Calculations on BiPt12Sn3 (P4/mmm) with DFT-r2SCAN yield a resistivity times mean free path along worst axis of 59.8 ×10⁻¹⁶ Ω m².
Calculations on SbSe3Si (R-3) with r²SCAN with spin–orbit coupling (remark: The undoped crystal's own electrons and holes change the coefficient by 10 μV/K or more up to 10¹⁹ per cm³ at 900 K, and the second set's often at heavier doping and lower temperature too. Those values hang on the gap, and on giving electrons and holes the same relaxation time. r2SCAN usually makes a gap too narrow. HSE06 gives these bands a gap of 0.89 eV) yield a undoped carriers of each sign (600 K) of 3.4e+16 per cm³ and a undoped carriers of each sign (900 K) of 7.8e+17 per cm³.
Calculations on n-type conduction in F7HK2Ti (P2_1/m) with r²SCAN with spin–orbit coupling (remark: The electrons are so heavy that they may hop rather than move in bands, which the calculation assumes) yield a highest power factor over relaxation time (600 K) of 1.3 ×10¹⁰ W/(m K² s) and a highest power factor over relaxation time (900 K) of 1.0 ×10¹⁰ W/(m K² s).
With r²SCAN with HSE06 band edges, we obtain for a Mg dopant on an Al site (Mg_Al) in AlCu2GaSe4 (I-42m) (growth conditions most conducive to defect formation) (remark: further charges may be stable) a formation energy with Fermi level at valence band top (charge -1) of 0.75 eV.
Calculations on NbO-type MoN with DFT-PBEsol yield a density of states within about 0.4 eV of the Fermi level of 0.368 states/eV per atom.
Calculations on n-type conduction in Sb2SrZn2 (P-3m1) with HSE06 with spin–orbit coupling yield a Seebeck coefficient at 900 K (doping 1e+18 per cm³) of -94 μV/K, a Seebeck coefficient at 900 K (doping 1e+19 per cm³) of -153 μV/K and a Seebeck coefficient at 900 K (doping 1e+20 per cm³) of -136 μV/K.
Calculations on At6HfV (P-31m) with r²SCAN+rVV10 yield a mean Bader basin volume (Hf) of 15.0 Å³, a mean Bader basin volume (V) of 13.4 Å³ and a mean Bader basin volume (At) of 48.5 Å³.
With r²SCAN with HSE06 band edges, we obtain for a vacancy on the C sublattice (V_C) in C2Cs2Pt (P-3m1) a zero phonon line (electron capture at charge +1) of 1.12 eV, a relaxation energy (electron capture at charge +1) of 0.25 eV, a mean phonon energy (electron capture at charge +1) of 16 meV, a lower bound on the Huang Rhys factor (electron capture at charge +1) of 15.3, a classical barrier to nonradiative capture (electron capture at charge +1) of 0.76 eV and an emission peak if radiative (electron capture at charge +1) of 0.87 eV.
Calculations on O5SiTm2 (P2_1/c) with DFT-r2SCAN yield a bulk over shear modulus of 2.26, a longitudinal sound speed of 4.91 km/s, a transverse sound speed of 2.59 km/s, a mean sound speed of 2.90 km/s, a Debye temperature of 376 K and a minimum lattice thermal conductivity of 1.1 W/(m K).
Calculations on Zr2Fe3Ir (R-3m) with DFT-r2SCAN yield an elastic constant (C11) of 265 GPa, an elastic constant (C12) of 103 GPa, an elastic constant (C13) of 106 GPa, an elastic constant (C33) of 314 GPa, an elastic constant (C44) of 85.3 GPa and an elastic constant (C14) of 20.8 GPa.
Calculations on I6RbSbSn (P312) with r²SCAN+rVV10 yield a volume of 46.5 Å³/atom.
With r²SCAN with HSE06 band edges, we obtain for a S self-interstitial (S_i) in spinel Al2S4Zn (growth conditions most conducive to defect formation) a formation energy with Fermi level at valence band top (charge +4) of 1.53 eV, a formation energy with Fermi level at valence band top (charge +3) of 1.44 eV, a formation energy with Fermi level at valence band top (charge +2) of 1.45 eV, a formation energy with Fermi level at valence band top (charge +1) of 1.66 eV, a formation energy with Fermi level at valence band top (charge 0) of 2.65 eV and a formation energy with Fermi level at valence band top (charge -1) of 6.50 eV.